According to DFT (r2SCAN), HgSi7(P2O7)8 [P-3, trigonal] has a cell volume of 939.2 Å³ and a number of atoms in the cell of 80.

According to r2SCAN+rVV10, VReO6 [Cm] has a cell volume of 440.6 Å³ and a number of formula units Z of 4.

According to PBEsol+D3, LiO4I [I41/a] has a cell volume of 282.7 Å³ and a number of atoms in the cell of 24.

At the r2SCAN+D3(BJ) level, InGaTe2 [P3m1] shows a cell volume of 530.2 Å³, a number of formula units Z of 4 and a volume per atom of 33.14 Å³.

According to DFT (r2SCAN), FeCo4Ni [P3m1] has a cell volume (Z = 1) of 65.32 Å³.

At the DFT (r2SCAN) level, Sr2Pb2GdCu3O8 [P4/mmm, tetragonal] shows a cell volume of 230.2 Å³ and a number of formula units Z of 1.

According to AM05, hcp Hf [P63/mmc] has a cell volume of 43.11 Å³ and a number of atoms in the cell of 2.

According to DFT (LDA), CsNaCdTe2 [I-4m2, tetragonal] has a cell volume of 329.5 Å³ and a number of atoms in the cell of 10.

According to r2SCAN+rVV10, Cs2ZnSnTe4 [Cc, monoclinic] has a cell volume (Z = 8) of 2612 Å³.

According to r2SCAN+rVV10, Er6MnBi2 [P-62m, hexagonal] has a cell volume of 245.5 Å³ and a number of formula units Z of 1.

According to DFT (r2SCAN), Mn6FeIrGe [Pmn21, orthorhombic] has a cell volume of 247.1 Å³ and a number of atoms in the cell of 18.

According to DFT (r2SCAN), Ca2RhAu [P4/mmm, tetragonal] has a cell volume of 85.96 Å³ and a number of formula units Z of 1.